Simulation summary

Ba2SrHf2TiO9 [Cmmm, #65] was studied in PBE, where its cell volume V (Z = 2) equals 423.2 Å³.
Within r2SCAN, BaMgAg2In [I-4m2, #119] is found to have a cell volume V of 266.1 Å³ and a number of atoms in the cell of 10.
Mo2Si [P-62m, #189] was studied in PBEsol, where its cell volume V equals 129.1 Å³, its number of formula units Z equals 3 and its volume per atom equals 14.34 Å³.
Within MACE-MPA-0 (machine-learned potential), Ta2NbN3 [Ima2, #46] is found to have a cell volume V (24 atoms) of 272.7 Å³.
Within r2SCAN+U, Cs2MnPdCl6 [P4/mmm, #123] is found to have a cell volume V of 262.4 Å³ and a number of atoms in the cell of 10.
ordered Mg0.25Cd0.75O [Pmmm, #47] was studied in r2SCAN, where its cell volume V equals 98.74 Å³ and its number of atoms in the cell equals 8.
VPd [P4/mmm, #123] was studied in LDA, where its cell volume V equals 26.56 Å³ and its number of atoms in the cell equals 2.
La2Fe4RhB4 [Fmmm] was studied in PBEsol, where its cell volume V equals 546.6 Å³ and its number of atoms in the cell equals 44.
Within PBEsol, TiAl12 [Im-3, #204] is found to have a cell volume V of 437.5 Å³, a number of formula units Z of 2 and a volume per atom of 16.83 Å³.
Within r2SCAN+rVV10, delafossite CuTaN2 [R-3m, #166] is found to have a cell volume V (hexagonal axes) of 147.4 Å³ and a number of formula units Z of 3.
TiOF2 [P3_121, #152] was studied in PBE, where its cell volume V equals 171.8 Å³ and its number of atoms in the cell equals 12.
Zn2Be2SeS3 [Pmn21] was studied in r2SCAN, where its cell volume V (16 atoms) equals 281.3 Å³ and its volume per atom equals 17.58 Å³.
Within optB88-vdW, Pd2NiSi6 [Immm, #71] is found to have a cell volume V (18 atoms) of 280.8 Å³.
Within r2SCAN, SrSn3Ti4O12 [Amm2, #38] is found to have a cell volume V of 533.5 Å³ and a number of formula units Z of 2.
Ca3In2Sb4 [Pnnm] was studied in SevenNet-0 (machine-learned potential), where its cell volume V equals 564.3 Å³ and its number of formula units Z equals 2.
Within r2SCAN, MgGeN2 [R3m, #160] is found to have a cell volume V (hexagonal axes, 12 atoms) of 143.1 Å³.
Within MACE-MPA-0 (machine-learned potential), CoIr3 [P4/mmm] is found to have a cell volume V of 54.81 Å³ and a number of atoms in the cell of 4.
Co5AlIn2 [I4/mmm, #139] was studied in MACE-MPA-0 (machine-learned potential), where its cell volume V equals 214.4 Å³ and its number of atoms in the cell equals 16.
Within r2SCAN, Mn3Sn [P63/mmc] is found to have a cell volume V (8 atoms) of 132.9 Å³.
GeV3OS4 [P-1, #2] was studied in r2SCAN+rVV10, where its cell volume V equals 1207 Å³, its number of formula units Z equals 8 and its volume per atom equals 16.77 Å³.
Within PET-OMat-S (machine-learned potential), NaTiNCl [R3m, #160] is found to have a cell volume V (hexagonal axes) of 183.0 Å³ and a number of formula units Z of 3.
SrAgGaN [P4/nmm, #129] was studied in PBEsol, where its cell volume V equals 148.0 Å³, its number of formula units Z equals 2 and its volume per atom equals 18.50 Å³.
MnMoCS [P-6m2, #187] was studied in PBE, where its cell volume V (Z = 2) equals 95.34 Å³ and its volume per atom equals 11.92 Å³.
Within r2SCAN+D3(BJ), NbW3Se8 [Pmm2] is found to have a cell volume V of 249.8 Å³ and a number of formula units Z of 1.